First-principles data

Within r2SCAN, Co2 K5 S6 (space group Cm, no. 8) is found to have a net magnetization of 0.0 Bohr magnetons per atom. Within r2SCAN, KAuBr3 (space group C2/m) is found to have a net magnetization of 0.0 Bohr magnetons per atom. C1 Hg1 N2 (space group P2₁/c, no. 14) was studied in r2SCAN+D4, where its net magnetization equals 0.0 Bohr magnetons per atom. Within r2SCAN, BaNi2GeP (space group P4/nmm) is found to have a net magnetization of 0.0 Bohr magnetons per atom. trigonal Ge₂Sb₂Te₅ was studied in vdW-DF3-opt2, where its net magnetization equals 0.0 Bohr magnetons per atom. Zn6SiO8 (space group P-42m) was studied in HSE06, where its net magnetization equals 0.0 Bohr magnetons per atom. Br12 Ca7 Hg5 O6 (space group P2₁/m, no. 11) was studied in r2SCAN+rVV10, where its net magnetization equals 0.0 Bohr magnetons per atom. Within r2SCAN, Be15 Ni2 Sc2 (space group R3̄m, no. 166) is found to have a net magnetization of 0.0 Bohr magnetons per atom. Within r2SCAN, As1 Ho1 Se1 Th1 (space group R3m, no. 160) (remark: 4f moments left out) is found to have a net magnetization of 0.0 Bohr magnetons per atom. RbCoBr3 (space group P63/mmc) was studied in r2SCAN+rVV10, where its net magnetization equals 0.0 Bohr magnetons per atom. Sc2CBr2 (space group P-3m1) was studied in r2SCAN+rVV10, where its net magnetization equals 0.0 Bohr magnetons per atom. Au1 Ba1 Li5 (space group P4/mmm, no. 123) was studied in r2SCAN+rVV10, where its net magnetization equals 0.0 Bohr magnetons per atom.